First-principles data

With r²SCAN, we obtain for In3AlAs2Sb2 (space group P3m1) a volume of 30.3 Å³/atom.